First-principles data

crystal & symmetry & method & result \\
\hline
Ba$_5$Mn$_4$O$_{21}$Sm$_8$ & I4/m, No. 87 & r2SCAN+U & average on-site IFC (Ba) 83 N/m; average on-site IFC (Sm) 243 N/m; average on-site IFC (Mn) 184 N/m; average on-site IFC (O) 130 N/m \\
C12H8FeN10 & C2/m & r2SCAN+rVV10 & average on-site IFC (Fe) 452 N/m; average on-site IFC (C) 852 N/m; average on-site IFC (N) 638 N/m; average on-site IFC (H) 231 N/m \\
OZr$_3$ & R$\bar{3}$c, No. 167 & r2SCAN & average on-site IFC (Zr) 173 N/m; average on-site IFC (O) 163 N/m \\
KLiTmF5 & P21/c & r2SCAN & average on-site IFC (K) 57 N/m; average on-site IFC (Li) 77 N/m; average on-site IFC (Tm) 293 N/m; average on-site IFC (F) 104 N/m \\
Rb2Li2GeO4 & P-1 & r2SCAN & average on-site IFC (Rb) 45 N/m; average on-site IFC (Li) 87 N/m; average on-site IFC (Ge) 582 N/m; average on-site IFC (O) 199 N/m \\
BaS2 & C2/c & r2SCAN+rVV10 & average on-site IFC (Ba) 77 N/m; average on-site IFC (S) 110 N/m \\
GaS$_3$Sr & P$\bar{1}$, No. 2 & r2SCAN & average on-site IFC (Sr) 62 N/m; average on-site IFC (Ga) 187 N/m; average on-site IFC (S) 126 N/m \\
Ag2SnCl6 & R-3 & r2SCAN+rVV10 & average on-site IFC (Ag) 38 N/m; average on-site IFC (Sn) 237 N/m; average on-site IFC (Cl) 79 N/m \\